DFT results

DFT (r2SCAN) run on ScAg2 (No. 139) finished: Sc RMS displacement per axis at 0 K = 0.046 Å, Ag RMS displacement per axis at 0 K = 0.041 Å
r2SCAN+rVV10 shifted to the HSE06 gap run on FrCeS2 (R-3m) finished: direct absorption onset at α = 1 μm⁻¹ = 2.88 eV, calculated absorption onset energy minus bandgap = 0.06 eV, direct absorption onset at α = 10 μm⁻¹ = 5.22 eV, direct optical absorption coefficient α at λ = 589 nm = 0.00 per μm, photovoltaic efficiency limit of a 0.5 μm film from direct optical transitions = 5.2 %
DFT (r2SCAN) run on SrAu2Ga (No. 12), fixed SrCu2Ga cell finished: lowest optical phonon frequency at Γ (imaginary shown as negative) = 86.57 cm^-1
HSE06+SOC run on SbAsTeSe2 (No. 160) finished: thermoelectric power of the undoped crystal parallel to the a axis at room temperature = -291 μV/K, thermoelectric power of the undoped crystal parallel to the a axis at 600 K = -120 μV/K, thermoelectric power of the undoped crystal parallel to the a axis at 900 K = -78 μV/K, thermopower S (undoped, c direction, 300 K) = 129 μV/K, thermopower S (undoped, c direction, 600 K) = 196 μV/K, thermopower S (undoped, c direction, 900 K) = 190 μV/K
r2SCAN with HSE06 band edges run on orthorhombic YF3 (No. 62), substitutional La impurity at the Y site, in the growth regime where the defect forms most readily finished: formation energy for EF in the middle of the band gap = 0.31 eV
hybrid DFT (HSE06) run on B2 CoGa, under uniaxial strain of +2% in the [001] direction finished: lowest optical phonon frequency at Γ (imaginary shown as negative) = 236.2 cm^-1
DFT (r2SCAN) run on CaP2N4 (No. 9), absolute temperature 600 K finished: wavenumber below which modes carry 50% of the heat in a polycrystal with 100 nm grains = 137 cm^-1, wavenumber below which modes carry 90% of the heat in a polycrystal with 100 nm grains = 695 cm^-1
r2SCAN+rVV10 with HSE06 band edges run on K2AgSbS4 (No. 34), Ag vacancy, lattice site 2a (0 0 0.51), growth environment most favourable for its incorporation (remark: further charges may be stable) finished: defect formation energy of the 0 charge state for EF at the valence band edge = 0.65 eV, defect formation energy of the -1 charge state for EF at the valence band edge = 1.02 eV
r2SCAN+rVV10 run on amorphous HfZrOxNy (Hf:Zr = 87:13, O:N = 94:6) (remark: a learned potential made the glass) finished: ε∞ = 4.57, relative permittivity εr (static) = 21.5
r2SCAN+rVV10 run on Ba4Mg2RhCu (P-6m2) finished: hull distance = 111 meV atom⁻¹, E_coh = 2.87 eV per atom, ρ_calc = 3.97 g/cm^3
r2SCAN+rVV10 run on KNaSe (No. 62), absolute temperature 300 K finished: κL,a = 1.6 W/(m K), lattice thermal conductivity along the b axis = 2.1 W/(m K), lattice thermal conductivity κl in the c direction = 1.7 W/(m K)
r2SCAN+U shifted to the HSE06 gap run on CaLa2VO6 (No. 148) finished: direct absorption onset at α = 1 μm⁻¹ = 2.94 eV, calculated absorption onset energy minus bandgap = 0.09 eV, direct absorption onset at α = 10 μm⁻¹ = 2.97 eV, direct optical absorption coefficient α at λ = 589 nm = 0.00 per μm, photovoltaic efficiency limit of a 0.5 μm film from direct optical transitions = 2.6 %